{"compound": "BaCa2Br6 (barium calcium bromide)", "space_group": "Pnma, No. 62", "method": "a learned potential, harmonic, at constant volume, on a structure that the potential relaxed and DFT didn't", "harmonic phonon heat capacity at 298 K calculated with a machine-learned potential [J/(mol K)]": 217.8}
{"compound": "Na2CuSn14As2 (sodium copper tin arsenide)", "space_group": "F-43m, No. 216", "system": "element: Na", "method": "a learned potential, harmonic, at constant volume, on a structure that the potential relaxed and DFT didn't", "harmonic phonon heat capacity at 298 K calculated with a machine-learned potential [J/(mol K)]": 458}
{"compound": "Lu2SnTe4", "space_group": "Pnma", "method": "PET-MAD, harmonic, at constant volume, on a structure that the potential relaxed and DFT didn't", "harmonic phonon heat capacity at 298 K calculated with a machine-learned potential [J/(mol K)]": 171.5}
{"compound": "BaBOF3", "space_group": "Cc", "method": "a learned potential, harmonic, at constant volume, on a structure that the potential relaxed and DFT didn't", "harmonic phonon heat capacity at 298 K calculated with a machine-learned potential [J/(mol K)]": 106.2}